DFT results

r2SCAN+rVV10 run on hexagonal Y3TiSb5 (space group P6_3/mcm) finished: volume of the conventional unit cell (18 atoms) = 450.7 Å³
MACE-MPA-0 (machine-learned potential) run on orthorhombic BiRhO3 (space group Pnma) finished: volume of the conventional unit cell = 254.2 Å³, number of atoms in the cell = 20